- ZrCaGeO5 (P-1): r²SCAN magnetic moment 0.00 μB per formula unit
- CoMgO2 (P4/mmm): LDA+SOC (remark: not the ground state) total spin moment 2.18 μB per formula unit
- Sc4P3Te (R-3m): r²SCAN+rVV10 total magnetic moment 0.00 μB/formula unit
- Ga4Au3La (P4/mmm): r²SCAN+rVV10 total magnetic moment per formula unit 0.00 μB
- Zn2Fe2Ge (P-3m1): AM05 (remark: another spin order may be lower) magnetic moment per formula unit 3.97 μB
- Cd7MgAg16Si8S32 (Cm): r²SCANh magnetic moment 0.00 μB per formula unit
- RuNi3Li2O8 (C2/m): r²SCAN+U net moment 4.00 μB/formula unit
- SrGeTeS (Pmn21): r²SCAN total magnetic moment 0.00 μB per formula unit